First-principles data

- RbKCdF₄ [I4mm]: r2SCAN with spin–orbit coupling VB spin splitting 0.00 meV, spin-splitting energy ΔE (CB) 0.00 meV
- ordered Hf₀.₅Zr₀.₅O₂ [Pc], complex of a strontium dopant on a hafnium site and an yttrium dopant on a hafnium site, ordered alloy phase: PBE0 (remark: the host may rearrange around Sr_Hf(+1)) pairing energy for (Sr_Hf-Y_Hf)⁰ formed from Sr_Hf⁺¹ + Y_Hf⁻¹ (isolated defects minus complex) 0.35 eV
- lead tetraborate (PbB₄O₇) [Pmn2₁], native lead interstitial: HSE06 (remark: further charges may be stable) (+4/+2) transition level above the valence band 0.92 eV, (+4/+2) transition level below the conduction band 4.70 eV, (+2/+1) double donor level above the valence band 3.53 eV, (+2/+1) double donor level below the conduction band 2.10 eV, (+1/0) donor level above the valence band 3.88 eV, (+1/0) donor level below the conduction band 1.75 eV
- cubic Fe(100)/grossite CaAl₄O₇(100) interface: r2SCAN+rVV10 shortest interatomic distance across the interface 1.90 angstrom, interface dipole 1.30 eV